Compound & Space group & Method & Result \\
\hline
AgCd2BO4 & I-42m & HSE06 hybrid DFT & conventional cell volume 199.6 Å³; number of formula units Z 2 \\
MgCdTe2 & P-4m2 & PBEsol+D3(BJ) & conventional cell volume 132.6 Å³; number of formula units Z 1; volume per atom 33.14 Å³ \\
Nb2Sn3Pb & Fdd2 & HSE06 hybrid DFT & conventional cell volume 1086 Å³; number of formula units Z 8 \\
SrHg & Cmcm & DFT (PBEsol) & conventional cell volume (Z = 4) 256.0 Å³ \\
Si5Ge3Sn2 & R3m & PET-OMAD-S (machine-learned potential) & conventional cell volume (hexagonal axes) 696.4 Å³; number of atoms in the cell 30 \\
V2InN & P63/mmc & DFT (PBEsol) & conventional cell volume (Z = 2) 102.3 Å³ \\
MgAl2O4 spinel & - & MACE-MPA-0 (machine-learned potential) & conventional cell volume 543.2 Å³; number of formula units Z 8 \\
RbLiC2 & P4/nmm & r2SCAN meta-GGA & conventional cell volume 147.8 Å³; number of atoms in the cell 8 \\
CaPt3Ga6 & P2_1/m & r2SCAN meta-GGA & conventional cell volume (Z = 2) 356.8 Å³ \\
Th2CH3 & P-3m1 & r2SCAN meta-GGA & conventional cell volume 78.42 Å³; number of atoms in the cell 6; volume per atom 13.07 Å³ \\
NiAgCu2 & R-3m & PET-OMat-S (machine-learned potential) & conventional cell volume (hexagonal axes) 157.4 Å³; number of atoms in the cell 12; volume per atom 13.12 Å³ \\
CuNi4Al5 & P4/mmm & OFR2 & conventional cell volume (Z = 1) 118.9 Å³ \\